Computed values

DFT-PBEsol run on SnGeN2 [I-42d] finished: unit cell volume = 226.7 Å³, number of atoms in the cell = 16
DFT (LDA) run on AlSb finished: volume of the conventional unit cell = 226.8 Å³, number of formula units Z = 4, volume per atom = 28.35 Å³
DFT (r2SCAN) run on CaRhIn [Pnma] finished: unit cell volume = 261.6 Å³, number of formula units Z = 4
MACE-MPA-0 (machine-learned potential) run on ZnCdSc4O8 [R3m] finished: unit cell volume (hexagonal axes) = 551.7 Å³, number of atoms in the cell = 42
DFT (r2SCAN) run on MgZr2Au [P4mm] finished: volume of the unit cell (4 atoms) = 84.46 Å³
DFT (r2SCAN) run on Pt2B [P63/mmc] finished: conventional cell volume = 76.68 Å³, number of formula units Z = 2
DFT (r2SCAN) run on Nb6SnGeC2 [Amm2] finished: conventional cell volume = 309.7 Å³, number of formula units Z = 2
DFT-PBEsol run on CoPt3Al4 [R3] finished: conventional cell volume (hexagonal axes) = 332.3 Å³, number of atoms in the cell = 24
DFT-PBEsol run on CsK2InBr4 [I4/mmm] finished: unit-cell volume = 611.7 Å³, number of formula units Z = 2
r2SCAN+rVV10 run on SnSe [P3m1] finished: unit-cell volume = 61.00 Å³, number of atoms in the cell = 2
DFT (r2SCAN) run on ZnSnSb2 [I-42d] finished: volume of the unit cell = 505.1 Å³, number of formula units Z = 4
rigid-ion Morse (force field) run on Cu2ZnSnO4 [P-3m1] finished: unit cell volume (Z = 1) = 105.6 Å³, volume per atom = 13.20 Å³